Calculated properties

1. tetragonal La₅As₄Br (I4/m): r2SCAN+rVV10 Re(ε) at 633 nm 9.2, imaginary part of the relative permittivity at 633 nm 3.6
2. tetragonal MgPd₄PtAs (P4/mmm): r2SCAN Re(ε) at 633 nm -7.6, imaginary part of the relative permittivity at 633 nm 24
3. orthorhombic TaIr (Pmma): r2SCAN Re(ε) at 633 nm 5.1, imaginary part of the relative permittivity at 633 nm 21
4. hexagonal HfZrBiAs (P6̄m2): r2SCAN Re(ε) at 633 nm 6.9, imaginary part of the relative permittivity at 633 nm 16
5. tetragonal Sc₃IrAu₂ (P4/mmm): r2SCAN Re(ε) at 633 nm -4.0, imaginary part of the relative permittivity at 633 nm 6.8
6. orthorhombic Gd (Cmme): r2SCAN Re(ε) at 633 nm -4.9, imaginary part of the relative permittivity at 633 nm 16
7. tetragonal Ca₂Zn (I4/mmm): r2SCAN Re(ε) at 633 nm -11, imaginary part of the relative permittivity at 633 nm 5.8
8. monoclinic Sr₃Au₂Al₄ (C2/m): r2SCAN Re(ε) at 633 nm -11, imaginary part of the relative permittivity at 633 nm 7.7